At the DFT (r2SCAN) level, Ba2Ag15Sn2 in R-3m shows an imaginary part of the interband dielectric function at 0.5 eV of 110, an imaginary part of the interband dielectric function at 0.75 eV of 76, an imaginary part of the interband dielectric function at 1 eV of 51, an imaginary part of the interband dielectric function at 1.25 eV of 33, an imaginary part of the interband dielectric function at 1.5 eV of 20 and an imaginary part of the interband dielectric function at 2 eV of 11.
At the DFT (r2SCAN) level, La3Pd2Cu in P4/mmm shows an imaginary part of the interband dielectric function at 3 eV of 9.2 and an imaginary part of the interband dielectric function at 5 eV of 9.3.
At the DFT (r2SCAN) level, Ca4YZn5 in P4/mmm shows an imaginary part of the interband dielectric function at 3 eV of 7.5 and an imaginary part of the interband dielectric function at 5 eV of 4.2.
According to DFT (r2SCAN), SrNiGe in C2/m has an imaginary part of the interband dielectric function at 3 eV of 7.4 and an imaginary part of the interband dielectric function at 5 eV of 5.1.
According to DFT (r2SCAN), Pd3Bi2P in Cmcm has an imaginary part of the interband dielectric function at 3 eV of 12 and an imaginary part of the interband dielectric function at 5 eV of 7.4.
At the DFT (r2SCAN) level, NdGa2Al2 in I4/mmm shows an imaginary part of the interband dielectric function at 3 eV of 18 and an imaginary part of the interband dielectric function at 5 eV of 7.8.
At the DFT (r2SCAN) level, YMg2Al in P4/mmm shows an imaginary part of the interband dielectric function at 3 eV of 10 and an imaginary part of the interband dielectric function at 5 eV of 6.1.
According to DFT (r2SCAN), La2CuN2 in I4/mmm has an imaginary part of the interband dielectric function at 0.5 eV of 11, an imaginary part of the interband dielectric function at 0.75 eV of 10, an imaginary part of the interband dielectric function at 1 eV of 6.6, an imaginary part of the interband dielectric function at 1.25 eV of 3.4, an imaginary part of the interband dielectric function at 1.5 eV of 2.0 and an imaginary part of the interband dielectric function at 2 eV of 5.1.
At the DFT (r2SCAN) level, Hf2FeAl3 in R-3m shows an imaginary part of the interband dielectric function at 3 eV of 13 and an imaginary part of the interband dielectric function at 5 eV of 9.7.
At the DFT (r2SCAN) level, LiCaAlSi2 in I-4m2 shows an imaginary part of the interband dielectric function at 3 eV of 17 and an imaginary part of the interband dielectric function at 5 eV of 8.0.
At the DFT (r2SCAN) level, TaSn2 in Fddd shows an imaginary part of the interband dielectric function at 3 eV of 18 and an imaginary part of the interband dielectric function at 5 eV of 15.
According to DFT (r2SCAN), HfZn2 in P-62m has an imaginary part of the interband dielectric function at 0.5 eV of 36, an imaginary part of the interband dielectric function at 0.75 eV of 46, an imaginary part of the interband dielectric function at 1 eV of 46, an imaginary part of the interband dielectric function at 1.25 eV of 38, an imaginary part of the interband dielectric function at 1.5 eV of 31 and an imaginary part of the interband dielectric function at 2 eV of 26.
At the DFT (r2SCAN) level, La2VAgN in P4/mmm shows an imaginary part of the interband dielectric function at 3 eV of 6.9 and an imaginary part of the interband dielectric function at 5 eV of 6.6.
At the DFT (r2SCAN) level, Co2VIn in P4/mmm shows an imaginary part of the interband dielectric function at 3 eV of 24 and an imaginary part of the interband dielectric function at 5 eV of 10.
At the DFT (r2SCAN) level, Rh2ZrSb in P6_3/mmc shows an imaginary part of the interband dielectric function at 0.5 eV of 27, an imaginary part of the interband dielectric function at 0.75 eV of 10, an imaginary part of the interband dielectric function at 1 eV of 19, an imaginary part of the interband dielectric function at 1.25 eV of 26, an imaginary part of the interband dielectric function at 1.5 eV of 22 and an imaginary part of the interband dielectric function at 2 eV of 12.
According to DFT (r2SCAN), Ca2Ir4Ga3Ge in P-4m2 has an imaginary part of the interband dielectric function at 3 eV of 11 and an imaginary part of the interband dielectric function at 5 eV of 5.6.
At the DFT (r2SCAN) level, Pt2GeSi in P2_1/m shows an imaginary part of the interband dielectric function at 0.5 eV of 47, an imaginary part of the interband dielectric function at 0.75 eV of 22, an imaginary part of the interband dielectric function at 1 eV of 18, an imaginary part of the interband dielectric function at 1.25 eV of 15, an imaginary part of the interband dielectric function at 1.5 eV of 13 and an imaginary part of the interband dielectric function at 2 eV of 15.
At the DFT (r2SCAN) level, Mg8CuZn2 in C2/m shows an imaginary part of the interband dielectric function at 3 eV of 5.0 and an imaginary part of the interband dielectric function at 5 eV of 1.3.
At the DFT (r2SCAN) level, Ba3In11 in Immm shows an imaginary part of the interband dielectric function at 3 eV of 12 and an imaginary part of the interband dielectric function at 5 eV of 3.7.
At the DFT (r2SCAN) level, trimanganese silicide (Mn3Si) in I4/mmm shows an imaginary part of the interband dielectric function at 3 eV of 19 and an imaginary part of the interband dielectric function at 5 eV of 9.5.
According to DFT (r2SCAN), Er3Ag3Ga8 in Immm has an imaginary part of the interband dielectric function at 3 eV of 21 and an imaginary part of the interband dielectric function at 5 eV of 6.2.
At the DFT (r2SCAN) level, Ba4Zn3Ge5 in P-6m2 shows an imaginary part of the interband dielectric function at 3 eV of 10 and an imaginary part of the interband dielectric function at 5 eV of 7.2.
According to DFT (r2SCAN), Mg15In4Ga in P4/mmm has an imaginary part of the interband dielectric function at 0.5 eV of 57, an imaginary part of the interband dielectric function at 0.75 eV of 26, an imaginary part of the interband dielectric function at 1 eV of 45, an imaginary part of the interband dielectric function at 1.25 eV of 64, an imaginary part of the interband dielectric function at 1.5 eV of 32 and an imaginary part of the interband dielectric function at 2 eV of 15.
At the DFT (r2SCAN) level, BaSr2Ga2Sn2 in Immm shows an imaginary part of the interband dielectric function at 3 eV of 11 and an imaginary part of the interband dielectric function at 5 eV of 6.4.